DFT results

compound, space group, system, method, remark, result
gallaborane, C2/c, holes, r2SCAN + spin-orbit coupling, -, maximum power factor divided by relaxation time at 300 K 11 ×10¹⁰ W/(m K² s); maximum power factor divided by relaxation time at 600 K 22 ×10¹⁰ W/(m K² s); maximum power factor divided by relaxation time at 900 K 27 ×10¹⁰ W/(m K² s)
AgAsO3, R-3, holes, r2SCAN + spin-orbit coupling, "The undoped crystal's own electrons and holes change the coefficient by 10 μV/K or more up to 10¹⁹ per cm³ at 900 K, and the second set's often at heavier doping and lower temperature too. Those values hang on the gap, and on giving electrons and holes the same relaxation time. r2SCAN usually makes a gap too narrow. HSE06 gives these bands a gap of 2.17 eV", maximum power factor divided by relaxation time at 300 K 33 ×10¹⁰ W/(m K² s); maximum power factor divided by relaxation time at 600 K 55 ×10¹⁰ W/(m K² s); maximum power factor divided by relaxation time at 900 K 59 ×10¹⁰ W/(m K² s)
LaCuSe2, P21/c, electrons, r2SCAN + spin-orbit coupling, -, maximum PF/τ at 300 K with a Seebeck coefficient of at least 100 μV/K in magnitude 3.1 ×10¹⁰ W/(m K² s); maximum PF/τ at 600 K with a Seebeck coefficient of at least 100 μV/K in magnitude 15 ×10¹⁰ W/(m K² s)
InGa2As3, Cc, free carriers (electrons), r2SCAN + spin-orbit coupling, "The undoped crystal's own electrons and holes change the coefficient by 10 μV/K or more up to 10¹⁸ per cm³ at 900 K, and the second set's often at heavier doping and lower temperature too. Those values hang on the gap, and on giving electrons and holes the same relaxation time. r2SCAN usually makes a gap too narrow. HSE06 gives these bands a gap of 0.91 eV", maximum PF/τ at 600 K with a Seebeck coefficient of at least 100 μV/K in magnitude 2.1 ×10¹⁰ W/(m K² s)
Ag3ZrF7, Cm, free carriers (electrons), HSE06 + spin-orbit coupling, -, maximum power factor divided by relaxation time at 300 K 3.5 ×10¹⁰ W/(m K² s); maximum power factor divided by relaxation time at 600 K 9.6 ×10¹⁰ W/(m K² s); maximum power factor divided by relaxation time at 900 K 17 ×10¹⁰ W/(m K² s)
hexagonal perovskite Ba5Ta4O15, -, holes, HSE06 + spin-orbit coupling, -, maximum power factor divided by relaxation time at 300 K 6.9 ×10¹⁰ W/(m K² s); maximum power factor divided by relaxation time at 600 K 15 ×10¹⁰ W/(m K² s); maximum power factor divided by relaxation time at 900 K 20 ×10¹⁰ W/(m K² s)
K3MnCrO8, R3m, free carriers (electrons), HSE06 + spin-orbit coupling, "The electrons are so heavy that they may hop rather than move in bands, which the calculation assumes", maximum power factor divided by relaxation time at 300 K 4.5 ×10¹⁰ W/(m K² s); maximum power factor divided by relaxation time at 600 K 4.0 ×10¹⁰ W/(m K² s); maximum power factor divided by relaxation time at 900 K 3.3 ×10¹⁰ W/(m K² s)
InSbTe2, R3m, electrons, HSE06 + spin-orbit coupling, -, maximum PF/τ at 600 K with a Seebeck coefficient of at least 100 μV/K in magnitude 50 ×10¹⁰ W/(m K² s)
chalcopyrite zinc germanium arsenide, I-42d, free carriers (electrons), r2SCAN + spin-orbit coupling, "The undoped crystal's own electrons and holes change the coefficient by 10 μV/K or more up to 10¹⁸ per cm³ at 900 K, and the second set's often at heavier doping and lower temperature too. Those values hang on the gap, and on giving electrons and holes the same relaxation time. r2SCAN usually makes a gap too narrow. HSE06 gives these bands a gap of 0.96 eV", maximum power factor divided by relaxation time at 300 K 11 ×10¹⁰ W/(m K² s); maximum power factor divided by relaxation time at 600 K 39 ×10¹⁰ W/(m K² s); maximum power factor divided by relaxation time at 900 K 74 ×10¹⁰ W/(m K² s)
Cd2Ge2As3P, C2, free carriers (electrons), r2SCAN + spin-orbit coupling, "The undoped crystal's own electrons and holes change the coefficient by 10 μV/K or more up to 10¹⁸ per cm³ at 900 K, and the second set's often at heavier doping and lower temperature too. Those values hang on the gap, and on giving electrons and holes the same relaxation time. r2SCAN usually makes a gap too narrow. HSE06 gives these bands a gap of 0.83 eV", maximum PF/τ at 600 K with a Seebeck coefficient of at least 100 μV/K in magnitude 2.1 ×10¹⁰ W/(m K² s)
gallium tantalate, C2/m, free carriers (electrons), HSE06 + spin-orbit coupling, -, maximum power factor divided by relaxation time at 300 K 14 ×10¹⁰ W/(m K² s); maximum power factor divided by relaxation time at 600 K 30 ×10¹⁰ W/(m K² s); maximum power factor divided by relaxation time at 900 K 39 ×10¹⁰ W/(m K² s)
rock-salt cesium hydride, -, holes, HSE06 + spin-orbit coupling, -, maximum power factor divided by relaxation time at 300 K 14 ×10¹⁰ W/(m K² s); maximum power factor divided by relaxation time at 600 K 37 ×10¹⁰ W/(m K² s); maximum power factor divided by relaxation time at 900 K 64 ×10¹⁰ W/(m K² s)
ZrTiO4, P1, holes, r2SCAN + spin-orbit coupling, -, maximum power factor divided by relaxation time at 300 K 5.9 ×10¹⁰ W/(m K² s); maximum power factor divided by relaxation time at 600 K 14 ×10¹⁰ W/(m K² s); maximum power factor divided by relaxation time at 900 K 20 ×10¹⁰ W/(m K² s)
MgP2, P43212, holes, HSE06 + spin-orbit coupling, -, maximum power factor divided by relaxation time at 300 K 16 ×10¹⁰ W/(m K² s); maximum power factor divided by relaxation time at 600 K 26 ×10¹⁰ W/(m K² s); maximum power factor divided by relaxation time at 900 K 31 ×10¹⁰ W/(m K² s)
La3BiO6, R-3, holes, HSE06 + spin-orbit coupling, -, maximum power factor divided by relaxation time at 300 K 11 ×10¹⁰ W/(m K² s); maximum power factor divided by relaxation time at 600 K 12 ×10¹⁰ W/(m K² s); maximum power factor divided by relaxation time at 900 K 11 ×10¹⁰ W/(m K² s)
calcium scandate, Cmcm, holes, r2SCAN + spin-orbit coupling, -, maximum power factor divided by relaxation time at 300 K 11 ×10¹⁰ W/(m K² s); maximum power factor divided by relaxation time at 600 K 23 ×10¹⁰ W/(m K² s); maximum power factor divided by relaxation time at 900 K 34 ×10¹⁰ W/(m K² s)
BaSrCr2O8, R-3, holes, r2SCAN + spin-orbit coupling, "The holes are so heavy that they may hop rather than move in bands, which the calculation assumes", maximum power factor divided by relaxation time at 300 K 19 ×10¹⁰ W/(m K² s); maximum power factor divided by relaxation time at 600 K 20 ×10¹⁰ W/(m K² s); maximum power factor divided by relaxation time at 900 K 18 ×10¹⁰ W/(m K² s)
CaZnOSe, P63mc, holes, HSE06 + spin-orbit coupling, -, maximum PF/τ at 300 K with a Seebeck coefficient of at least 100 μV/K in magnitude 4.6 ×10¹⁰ W/(m K² s); maximum PF/τ at 600 K with a Seebeck coefficient of at least 100 μV/K in magnitude 16 ×10¹⁰ W/(m K² s)
YGaO3, C2/c, electrons, HSE06 + spin-orbit coupling, -, maximum power factor divided by relaxation time at 300 K 2.7 ×10¹⁰ W/(m K² s); maximum power factor divided by relaxation time at 600 K 7.3 ×10¹⁰ W/(m K² s); maximum power factor divided by relaxation time at 900 K 13 ×10¹⁰ W/(m K² s)
LaMoO5, P21/c, free carriers (electrons), r2SCAN + spin-orbit coupling, -, maximum power factor divided by relaxation time at 300 K 7.4 ×10¹⁰ W/(m K² s); maximum power factor divided by relaxation time at 600 K 10 ×10¹⁰ W/(m K² s); maximum power factor divided by relaxation time at 900 K 10 ×10¹⁰ W/(m K² s)
Sr2MgH6, P-3m1, holes, HSE06 + spin-orbit coupling, -, maximum power factor divided by relaxation time at 300 K 21 ×10¹⁰ W/(m K² s); maximum power factor divided by relaxation time at 600 K 40 ×10¹⁰ W/(m K² s); maximum power factor divided by relaxation time at 900 K 58 ×10¹⁰ W/(m K² s)
Mg3CdTe4, P-43m, free carriers (electrons), HSE06 + spin-orbit coupling, -, maximum power factor divided by relaxation time at 300 K 1.8 ×10¹⁰ W/(m K² s); maximum power factor divided by relaxation time at 600 K 6.6 ×10¹⁰ W/(m K² s); maximum power factor divided by relaxation time at 900 K 15 ×10¹⁰ W/(m K² s)
SnGe7Te8, R3m, free carriers (electrons), r2SCAN + spin-orbit coupling, "The undoped crystal's own electrons and holes change the coefficient by 10 μV/K or more up to 10¹⁹ per cm³ at 600 K and up to 10¹⁹ at 900 K, and the second set's often at heavier doping and lower temperature too. Those values, of which some even have their sign reversed, hang on the gap, and on giving electrons and holes the same relaxation time. r2SCAN usually makes a gap too narrow. HSE06 gives these bands a gap of 0.53 eV", maximum PF/τ at 300 K with a Seebeck coefficient of at least 100 μV/K in magnitude 7.9 ×10¹⁰ W/(m K² s)
AgPS, Pnma, free carriers (electrons), r2SCAN + spin-orbit coupling, "The undoped crystal's own electrons and holes change the coefficient by 10 μV/K or more up to 10¹⁹ per cm³ at 600 K and up to 10²⁰ at 900 K, and the second set's often at heavier doping and lower temperature too. Those values hang on the gap, and on giving electrons and holes the same relaxation time. r2SCAN usually makes a gap too narrow. HSE06 gives these bands a gap of 0.89 eV", maximum power factor divided by relaxation time at 300 K 25 ×10¹⁰ W/(m K² s); maximum power factor divided by relaxation time at 600 K 53 ×10¹⁰ W/(m K² s); maximum power factor divided by relaxation time at 900 K 72 ×10¹⁰ W/(m K² s)
MgHgS2, P-4m2, free carriers (electrons), HSE06 + spin-orbit coupling, -, maximum power factor divided by relaxation time at 300 K 1.8 ×10¹⁰ W/(m K² s); maximum power factor divided by relaxation time at 600 K 4.9 ×10¹⁰ W/(m K² s); maximum power factor divided by relaxation time at 900 K 8.8 ×10¹⁰ W/(m K² s)
AgRhSe2, R-3m, electrons, r2SCAN + spin-orbit coupling, "The undoped crystal's own electrons and holes change the coefficient by 10 μV/K or more up to 10¹⁹ per cm³ at 600 K and up to 10²⁰ at 900 K, and the second set's often at heavier doping and lower temperature too. Those values hang on the gap, and on giving electrons and holes the same relaxation time. r2SCAN usually makes a gap too narrow. HSE06 gives these bands a gap of 0.70 eV", maximum PF/τ at 900 K with a Seebeck coefficient of at least 100 μV/K in magnitude 68 ×10¹⁰ W/(m K² s)
sodium yttrium sulfide, R-3m, free carriers (electrons), HSE06 + spin-orbit coupling, -, maximum power factor divided by relaxation time at 300 K 12 ×10¹⁰ W/(m K² s); maximum power factor divided by relaxation time at 600 K 34 ×10¹⁰ W/(m K² s); maximum power factor divided by relaxation time at 900 K 61 ×10¹⁰ W/(m K² s)
La3AuSnS7, P63, holes, r2SCAN + spin-orbit coupling, -, maximum power factor divided by relaxation time at 300 K 5.8 ×10¹⁰ W/(m K² s); maximum power factor divided by relaxation time at 600 K 11 ×10¹⁰ W/(m K² s); maximum power factor divided by relaxation time at 900 K 13 ×10¹⁰ W/(m K² s)
Cs2Al2O(PO4)2, P-1, free carriers (electrons), r2SCAN + spin-orbit coupling, -, maximum power factor divided by relaxation time at 300 K 2.8 ×10¹⁰ W/(m K² s); maximum power factor divided by relaxation time at 600 K 7.9 ×10¹⁰ W/(m K² s); maximum power factor divided by relaxation time at 900 K 14 ×10¹⁰ W/(m K² s)
Sb2S3, R-3m, electrons, r2SCAN + spin-orbit coupling, "The undoped crystal's own electrons and holes change the coefficient by 10 μV/K or more up to 10¹⁸ per cm³ at 600 K and up to 10¹⁹ at 900 K, and the second set's often at heavier doping and lower temperature too. Those values hang on the gap, and on giving electrons and holes the same relaxation time. r2SCAN usually makes a gap too narrow. HSE06 gives these bands a gap of 0.70 eV", maximum PF/τ at 900 K with a Seebeck coefficient of at least 100 μV/K in magnitude 15 ×10¹⁰ W/(m K² s)
paralaurionite (lead hydroxychloride), -, free carriers (electrons), HSE06 + spin-orbit coupling, -, maximum power factor divided by relaxation time at 300 K 6.7 ×10¹⁰ W/(m K² s); maximum power factor divided by relaxation time at 600 K 16 ×10¹⁰ W/(m K² s); maximum power factor divided by relaxation time at 900 K 24 ×10¹⁰ W/(m K² s)
tetragonal zircon BiVO4, I41/amd, holes, HSE06 + spin-orbit coupling, -, maximum power factor divided by relaxation time at 300 K 9.8 ×10¹⁰ W/(m K² s); maximum power factor divided by relaxation time at 600 K 27 ×10¹⁰ W/(m K² s); maximum power factor divided by relaxation time at 900 K 42 ×10¹⁰ W/(m K² s)